First-principles data

crystal, space group, theory, average LO phonon energy [meV]
Ga5P3Te2S, Pmm2, r²SCAN, 32
PdBr2, C2/c, r2SCAN+rVV10 and r2SCAN, 25
CaAlSiN3, P21, r²SCAN, 83
YBiOS2, P4/nmm, r2SCAN+rVV10 and r2SCAN, 31